Calculated properties

BaZnSn3 (I4mm) by r2SCAN meta-GGA → formation energy -0.4 eV atom⁻¹
SrCaZnAsP (Cmc21) by r2SCAN meta-GGA → formation energy -1.2 eV atom⁻¹